Simulation summary

NiLaSb<sub>2</sub> (space group P4/nmm) by DFT-r2SCAN => unit cell volume 197.3 Å³, number of formula units Z 2
L10 AuPd (space group P4/mmm) by MACE-MPA-0 (machine-learned potential) => unit cell volume (Z = 1) 33.53 Å³, volume per atom 16.77 Å³
LaRbKCsI<sub>6</sub> (space group R3) by DFT (LDA) => unit cell volume (hexagonal axes, Z = 3) 1437 Å³
Rh2Sn (space group Pnma) by DFT-PBEsol => unit cell volume (Z = 4) 185.9 Å³